First-principles data

Crystal & Symmetry & Method & Remark & Result \\
\hline
Ba$_3$RuFe$_2$O$_9$ & P$\bar{3}$m1 & r2SCAN+SOC & - & net magnetic moment 11.81 μB/formula unit \\
GaAs$_3$O$_9$ & Cc & DFT-r2SCAN & - & magnetic moment per formula unit 0.00 μB \\
Cu$_3$(SeO$_3$)$_2$Br$_2$ & C2/m & r2SCAN+rVV10 & - & net moment 0.00 μB per formula unit \\
MoRu & Pmma & DFT-r2SCAN & - & total spin moment per formula unit 0.00 μB \\
CrIr$_3$ & Pm$\bar{3}$m & SCAN & - & total spin moment per formula unit 1.42 μB \\
NiPd$_5$In$_2$ & P4/nmm & DFT-r2SCAN & - & net moment 0.00 μB/formula unit \\
KPtCu & P4/nmm & r2SCAN+rVV10 & - & net magnetic moment 0.00 μB per formula unit \\
tin(IV) oxide (SnO$_2$) & Pnma & DFT-HSE06 & - & total spin moment 0.00 μB/formula unit \\
C15 ScFe$_2$ & - & DFT-PBE & - & magnetic moment 2.7 μB per formula unit \\
V$_2$CoPt$_2$ & C2/m & DFT-r2SCAN & - & net moment 0.00 μB per formula unit \\
LiAg$_2$SbO$_4$ & P2/m & DFT-HSE06 & - & net magnetic moment 0.00 μB per formula unit \\
MnPt$_2$ & Immm & AM05 & not the ground state & magnetic moment 3.66 μB per formula unit \\